First-principles data

Lu₃BiO₃ (lutetium bismuth oxide) in #12 was studied in DFT-r2SCAN, where its DOS effective mass md* of the conduction band equals 6.7 m_e, its effective density of states for electrons at T = 300 K equals 4.3e+20 per cm³, its CB1–CB2 separation equals 0.46 eV, its hole effective mass equals 0.26 m_e, its hole density-of-states effective mass equals 1.3 m_e and its valence-band effective DOS at 300 K equals 3.6e+19 per cm³.